Simulation summary

trigonal SnGe3Pb8 in No. 156 was studied in DFT (LDA), where its unit cell volume equals 423.4 Å³ and its number of formula units Z equals 1. Within r2SCAN+D3(BJ), SnPtTa4S12 in P-1 is found to have a unit cell volume (18 atoms) of 355.4 Å³.